Calculated properties

| Crystal | Space group | Case | Functional | Remark | Result | lab value |
|---|---|---|---|---|---|---|
| orthorhombic Ca2Zn2Ga | Immm, No. 71 | - | r2SCAN | - | bare conduction-electron plasma energy E_p 4.51 eV; minimum Drude plasma frequency over polarization directions 3.77 eV; lowest plasmon energy 11.20 eV; plasmonic quality factor −ε_1/ε_2 at 633 nm 0.64; solar absorptance of an opaque sample 37 %; T_vis of a 10 nm film 27 % | - |
| orthorhombic Ni4AgGa | Cmmm, No. 65 | - | HSE06 | - | lowest zone-centre optic mode frequency (negative when imaginary) 114.1 1/cm | - |
| monoclinic Tl2InPuCl6 | P21/c, No. 14 | - | r2SCAN+U | - | convex hull distance ΔE_hull 41 meV atom⁻¹; density 4.98 g/cm3 | - |
| Pt3AuBi8 | R-3 | - | r2SCAN | - | magnetic moment per atom 0.00 Bohr magnetons per atom | - |
| tetragonal Li2HgSiTe4 | I-42m, No. 121 | - | PET-OMat-S (machine-learned potential) | - | volume 31.2 Å^3/atom | - |
| tetragonal Ag2Au | I4/mmm, No. 139 | +1% equibiaxial strain in (001) | EAM (force field) | without LO-TO splitting | ω_max(Γ) 150 1/cm | - |
| hexagonal BN(0001) with a monoclinic HfO2(10-1) overlayer | - | - | r2SCAN+rVV10 | - | interfacial work of separation 0.445 J/m^2; minimum interfacial distance 1.54 Å; interface dipole barrier -0.0909 eV | - |
| α-quartz silicon(IV) oxide | P3221, No. 154 | interstitial sodium diffusion, singly positive | HSE06 | - | migration barrier height along [0 0 1] 0.12 eV | - |
| tetragonal LaMgSi2 | I41/amd, No. 141 | - | r2SCAN | - | unscreened plasma energy ħω_pl 3.1 eV; v_F,rms 0.63 ×10⁶ m/s; electron–phonon coupling-weighted log-average phonon energy ħω_log 21 meV; α²F(ω)/ω-weighted RMS phonon energy 25 meV; EPC constant λ × second moment of the phonon energy ⟨ω²⟩ 160 meV²; phonon energy at which the cumulative electron-phonon coupling λ(ω) reaches half its total 22 meV | - |
| orthorhombic CoRhAs(001) | Pnma, No. 62 | Rh termination above As | r2SCAN | - | work function φ 4.53 eV | - |
| tetragonal Nb5W4Mn | P4/mmm, No. 123 | - | r2SCAN | - | optical reflectivity R at 450 nm 54 %; optical reflectivity R at 550 nm 56 %; optical reflectivity R at 633 nm 59 %; optical reflectivity R at 650 nm 60 % | - |
| AgCuS | Cmcm | holes | HSE06 with spin–orbit coupling | - | thermoelectric power (TEP) at room temperature with doping of 1e+18 per cubic centimetre 448 μV K⁻¹; thermoelectric power (TEP) at room temperature with doping of 1e+19 per cubic centimetre 254 μV K⁻¹; thermoelectric power (TEP) at room temperature with doping of 1e+20 per cubic centimetre 95 μV K⁻¹; thermoelectric power (TEP) at room temperature with doping of 1e+21 per cubic centimetre 49 μV K⁻¹ | - |
| cubic nickelous oxide (NiO) | Fm-3m, No. 225 | neutral nickel vacancy (V(Ni)), μ_Ni at the Ni-rich limit | r2SCAN+U | - | variation of the total magnetic moment 0.0 μB | - |
| orthorhombic AgAu2Pb | Cmc21, No. 36 | -2.25% equibiaxial strain in (100) | PBEsol | - | longest Ag bond length in the first coordination shell 3.504 Å; strain along the (100) plane normal 5.682 % | - |
| monoclinic Na2CdGe2Se6 | Cc, No. 9 | - | PBE+D3 | - | calculated energy band gap 1.41 eV | - |
| triclinic C12H10BrCuN6 | P-1, No. 2 | - | r2SCAN+rVV10 | - | second-order elastic constant C44 22.1 GPa; second-order elastic constant C55 8.4 GPa; second-order elastic constant C66 5.0 GPa; second-order elastic constant C14 -1.2 GPa; second-order elastic constant C15 -3.0 GPa; second-order elastic constant C16 1.0 GPa | - |
| zincblende zinc monoselenide | - | nitrogen–indium defect pair (N(Se)–In(Zn)) | HSE06 | - | binding energy of the complex for Fermi level at the valence band maximum (positive = bound) 0.67 eV; binding energy of the complex for Fermi level in the middle of the gap (positive = bound) 0.67 eV; binding energy of the complex for Fermi level at the conduction band minimum (positive = bound) 0.67 eV; binding energy of the complex for neutral defects (positive = bound) 3.09 eV | - |
| orthorhombic SrAuIn2 | Cmcm, No. 63 | - | r2SCAN | - | gold 5d occupation number per atom 9.6; occupied Au 5d band center relative to the Fermi level -4.95 eV; indium 5s occupation number per atom 1.3; occupied In 5s band center relative to the Fermi level -5.52 eV; indium 5p occupation number per atom 2.4; occupied In 5p band center relative to the Fermi level -2.64 eV | - |
| rhombohedral common salt (NaCl) | R3m, No. 160 | - | r2SCAN | - | conduction-band effective mass 0.49 mₑ | - |
| tetragonal YAsTe | P4/nmm, No. 129 | at a pressure of 3 GPa | PET-OMat-S (machine-learned potential) | - | lowest zone-centre optic mode frequency (negative when imaginary) -39.24 1/cm | - |
| HgCdS2 | Pna21 | La on Hg's site | HSE06 | - | charge-state transition level (0/1+) referenced to the VBM 1.32 eV; charge-state transition level (0/1+) under the CBM 0.00 eV | - |
| orthorhombic Mn6CoIr | Cmmm, No. 65 | - | r2SCAN | - | volume magnetization μ_0M 0.91 T; degree of spin polarisation at the Fermi energy -33 % | - |
| C8H9CuF8N4Sb | P4/nmm | - | r2SCAN+rVV10 | - | Cu spin moment magnitude (with SOC) 0.64 μB | - |
| orthorhombic dizinc titanate (Zn2TiO4) | Imma, No. 74 | - | TASK | - | calculated energy band gap 2.31 eV | Zn2TiO4 (cubic inverse spinel, Fd-3m): optical gap = 3.44 eV (direct Tauc plot, phase assigned within multiphase powder, diffuse reflectance Tauc plot) |